Within r2SCAN+rVV10, Mg$_2$NSc$_2$ in P$\bar{3}$m1 is found to have a DFT (r2SCAN+rVV10) work of adhesion to the magnesium (0001) surface of 2.43 J/m² and a r2SCAN+rVV10 wetting ratio with Mg(0001) of 1.72.

CaBe2Ge2-type Ir$_2$Si$_2$Y (partner: Mg(0001)) was studied in r2SCAN+rVV10, where its DFT (r2SCAN+rVV10) work of adhesion to the magnesium (0001) surface equals 2.81 J/m².